First-principles data

We ran r²SCAN on NbWMoCr [#216] and found that its volume-specific absorption cross-section σ_abs/V of a small sphere in H₂O (400–700 nm) is 9.1 μm²/μm³ and its volume-specific absorption cross-section σ_abs/V of a small sphere in H₂O (700–1350 nm) is 4.1 μm²/μm³.
We ran HSE06 on V₂WBr₁₂ [#12] and found that its calculated minimum vertical gap between the valence and conduction bands is 1.62 eV and its calculated electronic band gap E_g with SOC included is 1.56 eV.
When Ca2LaCu2GaO7 [P1] is calculated with r²SCAN shifted to the HSE06 gap, the calculated blueshift of the absorption onset from the bandgap is 0.68 eV, the direct-transition absorption onset at α = 10 × 10⁴ cm⁻¹ is 3.42 eV, the direct absorption coefficient at 589 nm is 0.00 per μm and the photovoltaic efficiency limit of a 0.5 μm film from direct optical transitions is 2.9 %.
We ran r²SCAN+rVV10 on HfMoO₅ [#129] and found that its ΔE_f is -2.57 eV/atom.
We ran DD-RSH-CAM on N on O's site in CsBa2Ta3O10 [P4/mmm] (site 2e at 0 0.5 0.5) and found that its (0/−1) charge transition level above the VBM is 2.44 eV and its (0/−1) charge transition level below the CBM is 2.30 eV.
We ran r²SCAN on CuAsSe₂ [#33] and found that its average partial charge on copper by Bader partitioning is 0.44 e, its average partial charge on arsenic by Bader partitioning is 0.53 e and its average partial charge on selenium by Bader partitioning is -0.49 e.
When Tl₂UBr₄F₂ [#12] is calculated with r²SCAN+U shifted to the HSE06 gap, the direct-transition absorption onset at α = 1 × 10⁴ cm⁻¹ is 4.10 eV, the calculated blueshift of the absorption onset from the bandgap is 0.66 eV, the direct-transition absorption onset at α = 10 × 10⁴ cm⁻¹ is 5.19 eV, the direct absorption coefficient at 589 nm is 0.00 per μm and the photovoltaic efficiency limit of a 0.5 μm film from direct optical transitions is 0.1 %.
When NbFeB₄ [#55] is calculated with r²SCAN, the niobium 4d occupation number per atom is 4.0, the niobium 4d band centre (filled states only, Fermi level at zero) is -4.39 eV, the iron 3d occupation number per atom is 6.8, the iron 3d band centre (filled states only, Fermi level at zero) is -2.64 eV, the boron 2p occupation number per atom is 2.6 and the boron 2p band centre (filled states only, Fermi level at zero) is -6.09 eV.
We ran r²SCAN with HSE06 band edges on N on O's site in La2Zr2O7 [C2/m] (site 4i at 0.44 0 0.72, in the growth that favours it most) and found that its formation energy in the +2 charge state with the Fermi level at the valence band maximum is -0.80 eV, its formation energy in the 0 charge state with the Fermi level at the valence band maximum is 2.31 eV and its formation energy in the -1 charge state with the Fermi level at the valence band maximum is 4.37 eV.
When MgHgUI₆ [#149] is calculated with r²SCAN+rVV10, the size of the spin moment per uranium atom with spin-orbit interaction included is 1.94 μ_B and the net spin magnetisation including spin-orbit coupling is 1.91 μB per formula unit.
When SrGaAlS4 [P4/nbm] (at 600 K) is calculated with r²SCAN, the κ_L is 1.9 W/m·K, the lattice thermal conductivity without isotope scattering is 1.9 W/m·K, the lattice thermal conductivity at a grain size of 100 nm is 1.6 W/m·K, the lattice heat diffusivity is 1.1 mm²/s, the volumetric heat capacity at constant volume is 1.68 MJ/(m³ K) and the heat-capacity-weighted anharmonic linewidth (% of frequency) is 3.8.
We ran r²SCAN+rVV10 on Ni₂Ir₂S₅ [#82] (remark: the magnetic order is undecided) and found that its magnetization M is 0.04 Bohr magnetons per atom.